Computed values

At the r2SCAN+rVV10 level, Tl2Au2UTe4 [C2/m] shows an electrons per atom (filled shells, Tl 6s) of 1.9, a band centre from the valence band top (filled shells, Tl 6s) of -5.35 eV, an electrons per atom (filled shells, Tl 6p) of 1.1, an electrons per atom (filled shells, Au 5d) of 9.7, a band centre from the valence band top (filled shells, Au 5d) of -4.27 eV and an electrons per atom (filled shells, U 6d) of 2.5.